When Hf2La2O7 (amorphous) is measured, the optical gap is 5.45 eV (film, indirect, annealed at 900 C, transmittance Tauc plot). We ran r²SCAN on Hf2La2O7 (space group P2_1) and found that its calculated bandgap is 4.83 eV.
We ran r²SCAN+rVV10 on TaBa4As4 (space group P4_2/nmc) and found that its total spin magnetization with SOC is 0.93 μB per formula unit.
We ran r²SCAN on CuPd9Nb2 (space group P4/mmm) and found that its volume per atom is 14.9 Å^3/atom.
We ran GGA-PBEsol on Ca2N2S (space group C2/c) and found that its lowest optical-branch frequency at the BZ center (negative for an imaginary mode) is 92.83 1/cm.
When ordered Ge0.75Si0.25 (space group R3m) (under biaxial strain of +2% in the (0001) plane) is calculated with HSE12, the calculated bandgap is 0.87 eV.
We ran r²SCAN+rVV10 on TaKSe3 (space group P6_3mc) and found that its real part of the dielectric constant at a wavelength of 633 nm is 14 and its ε_2 at 633 nm is 8.9.
We ran r²SCAN on Rh5Ba2Si4 (space group Fmmm) and found that its density of states at the Fermi level is 0.55 per eV per atom.
We ran DD-RSH-CAM on interstitial Bi in orthorhombic Bi2Se3 (space group Pnma) and found that its ε(3+/1+) − E_v is 1.00 eV and its E_c − ε(3+/1+) is 0.46 eV.
We ran HSE06 with spin–orbit coupling on hole transport in TaLiO2 (space group P6_3/mmc) and found that its S at carrier concentration 1e+18 cm⁻³ and T = 900 K is 603 μV K⁻¹, its S at carrier concentration 1e+19 cm⁻³ and T = 900 K is 406 μV K⁻¹, its S at carrier concentration 1e+20 cm⁻³ and T = 900 K is 218 μV K⁻¹ and its S at carrier concentration 1e+21 cm⁻³ and T = 900 K is 102 μV K⁻¹.
We ran r²SCAN on a random alloy of Fe0.254Pt0.746 (space group Fm-3m) and found that its alloy mixing energy E_mix is -242.8 meV/atom, its interaction parameter Ω is -1.281 eV per shared site, its net magnetic spin moment μ_spin is 1.10 Bohr magnetons per atom, its ρ is 18 g/cm³ and its excess volume over the linear Vegard interpolation between end members is 2.0 %.
When MgCaO2 (space group Pmmn) is calculated with GW (G0W0@r²SCAN), the calculated smallest direct band-gap energy E_g,dir is 7.00 eV, the Z(VBM) is 0.79 and the quasiparticle weight at the conduction band minimum is 0.85.
We ran r²SCAN on Sr-celsian (Al2SrSi2O8) (space group C2/c) and found that its strontium electric field gradient (V_zz) is -6.07 ×10²¹ V/m², its electric field gradient asymmetry η at the strontium nucleus is 0.19, its Sr quadrupolar coupling magnitude is 44.8 MHz and its highest pure quadrupole resonance frequency of strontium is 7.44 MHz.